DFT results

monoclinic KNa3Al4S6 (C2/m, no. 12)
functional: r2SCAN+rVV10
unit cell volume: 608.7 Å³
number of formula units Z: 2

orthorhombic Ba8SrIn2 (Imm2, no. 44)
functional: r2SCAN meta-GGA
unit cell volume: 1162 Å³
number of formula units Z: 2
volume per atom: 52.81 Å³

tetragonal AlCu (P4/mmm, no. 123)
functional: GGA-PBE
unit cell volume: 27.14 Å³
number of atoms in the cell: 2

rhombohedral TiTa3S8 (R3m, no. 160)
functional: r2SCAN+rVV10
unit cell volume (hexagonal axes, 36 atoms): 706.7 Å³

rhombohedral InAl4As4Bi (R3m, no. 160)
functional: PET-MAD-S 1.6+D3(BJ) (machine-learned potential)
unit cell volume (hexagonal axes): 759.3 Å³
number of atoms in the cell: 30

trigonal B2Al4P5As (P3m1, no. 156)
functional: GGA-PBEsol
unit cell volume: 213.6 Å³
number of atoms in the cell: 12

monoclinic Co5Ge (P2/m, no. 10)
functional: MACE-MPA-0 (machine-learned potential)
unit cell volume (6 atoms): 67.65 Å³

monoclinic Tl5PuSe4 (C2/m, no. 12)
functional: r2SCAN+rVV10
unit cell volume: 615.4 Å³
number of atoms in the cell: 20

orthorhombic SnGe2O6 (C222, no. 21)
functional: SevenNet-0 (machine-learned potential)
unit cell volume: 335.8 Å³
number of formula units Z: 2
volume per atom: 18.66 Å³

orthorhombic Ba3PbO4 (Cmmm, no. 65)
functional: GGA-PBEsol
unit cell volume: 316.6 Å³
number of formula units Z: 2

orthorhombic Ti2Mo (Cmcm, no. 63)
functional: EAM (force field)
remark: doubtful: it relaxed to a cell whose proportions differ from the given one's by over 8%
unit cell volume (12 atoms): 202.3 Å³

tetragonal PdAg2Au (I4/mmm, no. 139)
functional: r2SCAN meta-GGA
unit cell volume (8 atoms): 133.2 Å³

rhombohedral TiSiC2 (R3m, no. 160)
functional: r2SCAN+D3(BJ)
unit cell volume (hexagonal axes, Z = 6): 277.6 Å³

rhombohedral YGaAl2O6 (R3, no. 146)
functional: GGA-PBE
unit cell volume (hexagonal axes): 310.2 Å³
number of formula units Z: 3
volume per atom: 10.34 Å³

InGa3Se4 (P3m1)
functional: PBE+D3(BJ)
unit cell volume: 205.2 Å³
number of formula units Z: 1
volume per atom: 25.65 Å³

orthorhombic TiCu (Pmma, no. 51)
functional: MACE-MPA-0 (machine-learned potential)
unit cell volume: 57.63 Å³
number of formula units Z: 2

Ca4Bi2O (I4/mmm)
functional: MACE-MPA-0 (machine-learned potential)
unit cell volume (14 atoms): 383.6 Å³
volume per atom: 27.40 Å³

monoclinic Bi2InO4F (C2/m, no. 12)
functional: MACE-MPA-0 (machine-learned potential)
unit cell volume (16 atoms): 232.4 Å³

SnGe3Te4 (Pmmm)
functional: GGA-PBEsol
unit cell volume: 215.7 Å³
number of atoms in the cell: 8

monoclinic NiCu3 (C2/m, no. 12)
functional: PET-OMat-S (machine-learned potential)
unit cell volume (Z = 2): 91.67 Å³
volume per atom: 11.46 Å³

HfSH2 (R3m)
functional: HSE12s
unit cell volume (hexagonal axes): 128.2 Å³
number of atoms in the cell: 12

orthorhombic AlB3As4 (Imm2, no. 44)
functional: PBE+D3(BJ)
unit cell volume: 305.1 Å³
number of atoms in the cell: 16

orthorhombic Ta2W3 (Fmmm, no. 69)
functional: HSE06 hybrid DFT
unit cell volume (20 atoms): 331.0 Å³

monoclinic GeSi3O8 (C2, no. 5)
functional: rev-vdW-DF2
unit cell volume: 320.8 Å³
number of formula units Z: 2

orthorhombic Sb2O2S (Pnnm, no. 58)
functional: HSE06 hybrid DFT
unit cell volume: 173.2 Å³
number of atoms in the cell: 10

In5P3Sb2 (R3m)
functional: GGA-PBEsol
unit cell volume (hexagonal axes, 30 atoms): 866.7 Å³
volume per atom: 28.89 Å³

orthorhombic CoPdAs (Pnma, no. 62)
functional: DFT-LDA
unit cell volume (Z = 4): 153.9 Å³

Ba2CdTe4 (Pc)
functional: r2SCAN+rVV10
unit cell volume: 506.5 Å³
number of atoms in the cell: 14

rhombohedral Ac2CTe (R-3m, no. 166)
functional: r2SCAN meta-GGA
unit cell volume (hexagonal axes, 12 atoms): 367.0 Å³
volume per atom: 30.58 Å³

LaPtPb2Si (I4mm)
functional: r2SCAN+SOC
unit cell volume (Z = 2): 246.1 Å³
volume per atom: 24.61 Å³

monoclinic Ce3SnO8 (C2/m, no. 12)
functional: GGA-PBEsol
unit cell volume: 303.9 Å³
number of atoms in the cell: 24

tetragonal La6MnZnN2 (I4/mmm, no. 139)
functional: MACE-MPA-0 (machine-learned potential)
unit cell volume (20 atoms): 493.7 Å³